DFT results

RbCaAcCl6 [P-31c] was studied in r²SCAN+rVV10, where its unit cell volume (18 atoms) equals 623.9 Å³. ZrV2SiC4 [P3m1] was studied in MACE-MPA-0 (machine-learned potential), where its conventional cell volume (Z = 1) equals 97.57 Å³ and its volume per atom equals 12.20 Å³. IrCuAl2 [P63mc] was studied in TM, where its volume of the unit cell equals 114.7 Å³ and its number of formula units Z equals 2. palladium (Pd) was studied in GFN1-xTB (tight binding), where its conventional cell volume equals 63.28 Å³ and its number of atoms in the cell equals 4. Within PET-MAD-S 1.6+D3(BJ) (machine-learned potential), germanium(IV) sulfide (GeS2) [P42/nmc] is found to have a unit cell volume of 134.3 Å³, a number of atoms in the cell of 6 and a volume per atom of 22.38 Å³. ThHg2 [P6/mmm] was studied in DFT-PBEsol, where its unit cell volume equals 72.30 Å³ and its number of atoms in the cell equals 3. Within SevenNet-l3i5 (machine-learned potential), Cs2CuPBr6 [P4/mmm] is found to have a cell volume V of 311.7 Å³, a number of formula units Z of 1 and a volume per atom of 31.17 Å³. Within DFT-HSE06, Nb2W [I4/mmm] is found to have a conventional cell volume of 102.1 Å³, a number of atoms in the cell of 6 and a volume per atom of 17.02 Å³.